Simulation summary

Formula	Space group	Method	Result
Ge5Si11	P1	HSE06 with spin–orbit coupling	undoped Seebeck coefficient with scattering by density of states (600 K) 122 μV/K; undoped Seebeck coefficient with scattering by density of states (900 K) 87 μV/K
Sr5Si3	I4/mcm	HSE06 with spin–orbit coupling	undoped Seebeck coefficient with scattering by density of states (300 K) -17 μV/K; undoped Seebeck coefficient with scattering by density of states (600 K) -17 μV/K; undoped Seebeck coefficient with scattering by density of states (900 K) -35 μV/K